Crystal, Space group, Functional, Theoretical band gap [eV]
Co₂Ca₃H₁₂, P-3m1, HSE, 4.26